Calculated properties

Q: What does r²SCAN give for Na3Os2Sb5 (space group P-1)?
A: The crystallographic density D_x is 7.01 g/cm3, the E_hull (compound itself excluded from the hull) is 94 meV/atom, the cohesive energy is 3.42 eV/atom and the density of states at the Fermi level is 0.22 per eV per atom.

Task: estimate the r²SCAN+U+rVV10 result for V6O5F19 (space group P1).
Answer: average Bader charge of V 2.47 e, average Bader charge of O -0.75 e and average Bader charge of F -0.58 e

Q: What does r²SCAN give for La3Mg7Ir4 (space group C2/m) (remark: metallic, and in good metals electrons carry most of the heat)?
A: The ratio of bulk to shear moduli (K/G) is 2.53, the speed of sound (longitudinal) is 3.94 km/s, the v_t is 2.00 km/s, the mean sound velocity v_m is 2.24 km/s, the Debye temperature is 240 K and the theoretical minimum κ_L is 0.57 W/m-K.

Q: What does r²SCAN+U+rVV10 shifted to the HSE06 gap give for CaFe2Br8 (space group C2/m)?
A: The direct absorption onset at α = 1 μm⁻¹ is 3.00 eV, the calculated offset of the absorption onset above the band gap is 0.08 eV, the direct absorption onset at α = 10 μm⁻¹ is 3.13 eV, the absorption coefficient at 589 nm from direct transitions is 0.00 per μm and the theoretical maximum power conversion efficiency of a 0.5 μm thick solar cell from direct absorption is 4.6 %.